First-principles data

compound  symmetry  system  functional  remark  result
ZrTiMoCu  F-43m  -  r2SCAN  -  3d orbital population per Cu atom (occupied states) 9.6; centroid of the occupied Cu 3d PDOS (EF = 0) -3.56 eV
Lu2Cu(SO4)2(TeO3)2  P-1  -  r2SCAN  -  energy offset ΔE to the next same-spin valence band 0.27 eV
InGa2N3  Cmc21  electrons  HSE06 + SOC  -  thermoelectric power at 600 K and a carrier density of 1e+18 cm⁻³ -355 μV K⁻¹; thermoelectric power at 600 K and a carrier density of 1e+19 cm⁻³ -171 μV K⁻¹; thermoelectric power at 600 K and a carrier density of 1e+20 cm⁻³ -53 μV K⁻¹
CsBe4P3  P4/mmm  +2% uniaxial strain along [100]  PBEsol  without LO-TO splitting  top zone-centre optical mode 601 cm-1
MgLaCu2  Fm-3m  +3.6% biaxial strain in the (111) plane  r2SCAN  -  mean atomic volume 21.1 Å^3/atom
tetragonal MgGaVO₄  P4₁22, tetragonal  -  HSE06  -  maximum magnitude of the atomic-sphere moment μ(V) 1.52 Bohr magnetons
ZnGa2S4  P-42m  -  r²SCAN shifted to the HSE06 gap  -  lowest photon energy with direct absorption coefficient α_dir ≥ 1 μm⁻¹ 3.24 eV; calculated offset of the absorption onset above the band gap 0.07 eV; lowest photon energy with direct absorption coefficient α_dir ≥ 10 μm⁻¹ 4.19 eV; direct optical absorption coefficient α at λ = 589 nm 0.00 per μm; maximum theoretical PV efficiency for a 0.5-micrometer-thick absorber (direct absorption only) 2.5 %
tetragonal LaIr₄B₄  P4₂/n, tetragonal  -  HSE06 + SOC  -  σ/τ at zero doping and T = 300 K 120 ×10¹⁸ per Ω m s; σ/τ at zero doping and T = 600 K 110 ×10¹⁸ per Ω m s; σ/τ at zero doping and T = 900 K 110 ×10¹⁸ per Ω m s
tetragonal BaZnAsF  P4/nmm, tetragonal  V_F defect, in the growth that favours it most  r²SCAN with HSE06 band edges  -  defect formation energy with EF halfway between the VBM and CBM 0.20 eV
rhombohedral Sr₃In₂(SeO₃)₆  R3̄c, rhombohedral  -  r2SCAN  -  EFG Vzz (Sr) 4.44 ×10²¹ V/m²; strontium electric field gradient (EFG) asymmetry parameter 0.56; Sr quadrupolar coupling constant CQ (absolute value) 32.8 MHz; highest ν_NQR(Sr) 5.32 MHz; EFG Vzz (Se) -36.2 ×10²¹ V/m²; selenium electric field gradient (EFG) asymmetry parameter 0.15
monoclinic ZnTeO₄  P2/c, monoclinic  at 300 K  r2SCAN  -  size of cubic forces relative to harmonic forces in per cent for classical thermal motion 13; four-phonon percentage of the total scattering rate of heat-carrying phonons 11; wave-like tunneling share of κL in percent 5
monoclinic Y₆Te₂S  C2/m, monoclinic  -  r²SCAN+rVV10  -  C11 86.6 GPa; C12 46.3 GPa; C13 41.9 GPa; C22 116 GPa; C23 45.9 GPa; C33 116 GPa